First-principles data

Formula  Space group  System  Method  Remark  E_f [eV atom⁻¹]
HfTi2Sn  P4/mmm  -  r2SCAN  -  -0.29
La2CuMnSe5  Cmc21  -  r2SCAN  -  -1.53
Ti3Al3C  Fd-3m  -  r2SCAN  -  -0.54
La2SbO2  I4/mmm  -  PBEsol  -  -2.78
Sb7PS12  Pm  -  r²SCAN+D3(BJ)  -  -0.33
BaCa2MgSi2O8  P-3m1  -  SevenNet-0 (machine-learned potential)  -  -3.01
Au3Ge  Pmmn  -  LDA  -  0.03
MgCd3S3Se  Cm  -  PBEsol  -  -0.80
MgAl2Se4  R-3m  -  r²SCAN+D3(BJ)  -  -1.13
CaRh3B2  P6/mmm  -  r2SCAN  -  -0.69
Hf3NbAl12  Im-3m  -  OFR2  doubtful: it includes the strain energy of another functional's geometry  -0.36
NbZn2Mg  P4/mmm  -  MS2  doubtful: it includes the strain energy of another functional's geometry  -0.06
Hf3VS2Se6  Cm  free-standing 2D crystal, 1-layer  r²SCAN+D3(BJ)-ATM  doubtful: it includes the strain energy of another functional's geometry  -1.35
LaZrPd2  P4/mmm  -  PET-OMat-S (machine-learned potential)  -  -0.67
NiPdGa  P4/nmm  -  r2SCAN  -  -0.44
TiWGe4  F222  -  r2SCAN  -  -0.09